With PBE0, we obtain for Cs2SO4 (Pnma) a calculated band gap E<sub>g</sub> of 7.60 eV.
With HSE06 hybrid DFT, we obtain for the (100) surface of Br<sub>7</sub>Mn<sub>2</sub>Rb<sub>3</sub> (I4/mmm) (7.9-Å-thick slab) (remark: not the ground state) a calculated band gap E<sub>g</sub> of 3.20 eV.